{"compound": "In3GaN4", "space_group": "P-4m2", "method": "PBEsol", "unit-cell volume (8 atoms) [Å³]": 115.0, "volume per atom [Å³]": 14.38}
{"compound": "Ba3CaMg2", "space_group": "P4/mmm", "method": "PBEsol", "unit-cell volume [Å³]": 257.4, "number of formula units Z": 1}
{"compound": "Cu2MnCr3S8", "space_group": "No. 53", "method": "r2SCAN", "unit-cell volume [Å³]": 476.3, "number of atoms in the cell": 28, "volume per atom [Å³]": 17.01}
{"compound": "rock-salt PbTe", "space_group": "Fm-3m", "method": "GFN1-xTB (tight binding)", "unit-cell volume [Å³]": 240.8, "number of atoms in the cell": 8, "volume per atom [Å³]": 30.10}
{"compound": "Ag2MgSiTe4", "space_group": "No. 121", "method": "r²SCAN+rVV10", "unit-cell volume [Å³]": 493.1, "number of atoms in the cell": 16, "volume per atom [Å³]": 30.82}
{"compound": "Hg2Ge2Bi3As", "space_group": "No. 5", "method": "N12", "unit-cell volume (16 atoms) [Å³]": 504.8}
{"compound": "CsSe2IO8", "space_group": "No. 12", "method": "r2SCAN", "unit-cell volume [Å³]": 436.3, "number of atoms in the cell": 24}
{"compound": "AlBNAs", "space_group": "No. 25", "method": "HSE06", "unit-cell volume (Z = 1) [Å³]": 48.26, "volume per atom [Å³]": 12.07}
{"compound": "B2 BaSe", "method": "r²SCAN+rVV10", "unit-cell volume (Z = 1) [Å³]": 61.74, "volume per atom [Å³]": 30.87}
{"compound": "RbSn4P3O12", "space_group": "No. 219", "method": "LAK", "unit-cell volume [Å³]": 2910, "number of formula units Z": 8}
{"compound": "K2FBr", "space_group": "No. 166", "method": "HSE06", "unit-cell volume (hexagonal axes) [Å³]": 326.1, "number of atoms in the cell": 12}
{"compound": "TiAu6Al6", "space_group": "No. 71", "method": "r2SCAN", "unit-cell volume [Å³]": 451.5, "number of atoms in the cell": 26}
{"compound": "La2CuCrO6", "space_group": "No. 148", "method": "r²SCAN+rVV10", "unit-cell volume (hexagonal axes) [Å³]": 348.0, "number of formula units Z": 3}
{"compound": "YPd3N2I2", "space_group": "No. 9", "method": "PBE", "unit-cell volume (32 atoms) [Å³]": 744.6}
{"compound": "(SF6)7(TeF6)", "space_group": "No. 229", "method": "r²SCAN+rVV10", "unit-cell volume [Å³]": 1576, "number of atoms in the cell": 112}
{"compound": "Ca2BiI", "space_group": "No. 166", "method": "r2SCAN", "unit-cell volume (hexagonal axes, 12 atoms) [Å³]": 432.5, "volume per atom [Å³]": 36.04}